{"compound": "Ti2Co3NiAl10", "space_group": "Amm2", "system": "under uniaxial strain of -1.6% in the [010] direction", "method": "hybrid DFT (HSE06)", "electronic density of states near the Fermi level (within about 0.4 eV) [states/eV per atom]": 0.277, "strain energy [meV per atom]": 3.186, "applied uniaxial stress (σ > 0 for tension) [GPa]": -4.825}